Calculated properties

Within r²SCAN with HSE06 band edges, the point defect W_Ga in indium gallium zinc oxide in R3m (remark: further charges may be stable) is found to have a luminescence band width at 300 K for capture of a hole by the defect with charge +2 of 0.68 eV.

Li on K's site in K2LiGaF6 in Fm-3m was studied in r²SCAN with HSE06 band edges, where its emission bandwidth at 300 K for electron capture by a center of charge +1 equals 1.12 eV.

Within r²SCAN with HSE06 band edges, the point defect S_F in PbCl2-type calcium fluoride (site 4c at 0.48 0.25 0.84) (remark: further charges may be stable) is found to have an emission bandwidth at 300 K for electron capture by a center of charge 0 of 0.72 eV.

F vacancy in AlF3 in Pm-3m was studied in r²SCAN with HSE06 band edges (remark: The perfect crystal gains by a distortion that a defect or a carrier set off in another calculation, so it is probably unstable at 0 K, and these numbers are for the undistorted form), where its luminescence band width at 300 K for capture of a hole by the defect with charge 0 equals 1.05 eV.

Within r²SCAN+rVV10 with HSE06 band edges, the point defect Cl_O in α-molybdenum trioxide (site 4c at 0.23 0.25 0.03) (remark: further charges may be stable) is found to have a luminescence band width at 300 K for capture of a hole by the defect with charge 0 of 0.54 eV.

Within r²SCAN with HSE06 band edges, the point defect Ni_Nb in NbO(AsO₄) in P4/n (remark: further charges may be stable) is found to have a luminescence band width at 300 K for capture of a hole by the defect with charge -3 of 0.54 eV.

Within r²SCAN with HSE06 band edges, the point defect Sr_Sc in Sr₂ScGaS₅ in Cmc2₁ (remark: further charges may be stable) is found to have an emission bandwidth at 300 K for electron capture by a center of charge 0 of 0.42 eV.

The point defect Cl_S in chalcopyrite silver aluminum sulfide in I4̄2d was studied in r²SCAN with HSE06 band edges, where its luminescence band width at 300 K for capture of a hole by the defect with charge 0 equals 0.52 eV.